ZrTeSe (space group No. 8) | MACE-MPA-0 (machine-learned potential) | unit cell volume (12 atoms) 297.4 Å³
LiPCrO4 (space group No. 62) | PBE+U | unit cell volume (28 atoms) 310.5 Å³
KHgCl3 (space group No. 221) | GGA-PBEsol (remark: doubtful) | unit cell volume 143.4 Å³ | number of formula units Z 1 | volume per atom 28.68 Å³
Ba2MgAg3Sn4 (space group P-4m2) | GGA-PBEsol | unit cell volume (10 atoms) 262.4 Å³ | volume per atom 26.24 Å³
xenon difluoride (space group No. 139) | r2SCAN+D4 | unit cell volume 125.8 Å³ | number of formula units Z 2
PtCd4 (space group No. 68) | SevenNet-l3i5 (machine-learned potential) (remark: doubtful) | unit cell volume 506.5 Å³ | number of atoms in the cell 20 | volume per atom 25.32 Å³
CmTeI (space group No. 59) | r2SCAN+rVV10 | unit cell volume 238.3 Å³ | number of atoms in the cell 6 | volume per atom 39.71 Å³
Zn2In3AlO8 (space group No. 166) | GGA-PBEsol | unit cell volume (hexagonal axes) 501.0 Å³ | number of formula units Z 3 | volume per atom 11.93 Å³
Ge5HfN8 (space group No. 166) | GGA-PBEsol | unit cell volume (hexagonal axes) 445.0 Å³ | number of formula units Z 3 | volume per atom 10.60 Å³
InGa4N5 (space group No. 82) | r2SCAN meta-GGA | unit cell volume 242.4 Å³ | number of formula units Z 2 | volume per atom 12.12 Å³
Sc2OsSn (space group P4/mmm) | r2SCAN meta-GGA | unit cell volume 79.60 Å³ | number of formula units Z 1 | volume per atom 19.90 Å³
Cs2GaTaSe4S (space group No. 5) | r2SCAN+rVV10 | unit cell volume 1126 Å³ | number of atoms in the cell 36 | volume per atom 31.28 Å³